Simulation summary

Al8Rh2Ge (C2/m, no. 12); DFT-r2SCAN; Drude plasma energy ħΩ_p 4.50 eV; √⟨v_F²⟩ 6.99 ×10⁵ m/s; ρ0 × λ 18.4 ×10⁻¹⁶ Ω m²; lowest free-carrier plasma energy 4.13 eV; largest principal value of ωp 4.97 eV; ρ0λ along the best axis 15.2 ×10⁻¹⁶ Ω m²
Sr8O7 (P4/mmm, no. 123); r2SCAN+rVV10; ρ_calc 4.85 g/cm³; energy relative to competing phases 59 meV atom⁻¹; energy of cohesion 5.15 eV atom⁻¹; N(EF) 0.09 per eV per atom
MnTaB (Pmma, no. 51); DFT-r2SCAN; average QTAIM atomic volume of Ta 12.2 Å³; average QTAIM atomic volume of Mn 11.1 Å³; average QTAIM atomic volume of B 9.7 Å³
AlFeCr2 (Immm, no. 71); DFT-r2SCAN; C11 196 GPa; C12 107 GPa; C13 44.0 GPa; C22 280 GPa; C23 37.9 GPa; C33 265 GPa
PtPdNi3 (C2/m, no. 12); DFT-HSE06; calculated band gap 0.00 eV
Cu3GeO10P2 (P21/m, no. 11); DFT-r2SCAN; linear strain along a (%) per 1% increase in volume 0.40; per cent change in b-axis length for a unit-cell volume change of 1 per cent 0.23; per cent change in c-axis length for a unit-cell volume change of 1 per cent 0.50
IrRuCoTa (Pmmm, no. 47); DFT-r2SCAN; average imaginary part of the interband relative permittivity (800–2500 nm) 42
Zr3Gd4O12 (21-3) surface (P1, no. 1), outermost layer 3 O, subsurface Gd4Zr3O9, from the bulk band edges; DFT-HSE06; CBM depth below vacuum 0.70 eV